Task: estimate the PBEsol result for SrMgPH in P-6m2.
Answer: conventional cell volume 71.88 Å³ and number of formula units Z 1

Task: estimate the PBE result for Ni in Fm-3m.
Answer: conventional cell volume (4 atoms) 43.53 Å³ and volume per atom 10.88 Å³

Task: estimate the LDA result for In2SeI4 in I4/mmm.
Answer: conventional cell volume 503.8 Å³ and number of atoms in the cell 14

Task: estimate the r²SCAN result for Ga6As3Sb2Bi in C2/m.
Answer: conventional cell volume 520.9 Å³, number of atoms in the cell 24 and volume per atom 21.70 Å³

Task: estimate the r²SCAN result for Ca3Pt4Al7 in I4/mmm, No. 139.
Answer: conventional cell volume (Z = 2) 534.5 Å³

Q: What does r2SCAN+rVV10 give for Zr2N2Po in P63/mmc, No. 194?
A: The conventional cell volume (10 atoms) is 172.6 Å³.

Q: What does PBEsol give for Ag2NiSnS4 in I-4?
A: The conventional cell volume is 338.5 Å³, the number of atoms in the cell is 16 and the volume per atom is 21.15 Å³.

Task: estimate the LDA result for CaMgInZn3 in I4/mmm, No. 139.
Answer: conventional cell volume 461.1 Å³ and number of formula units Z 4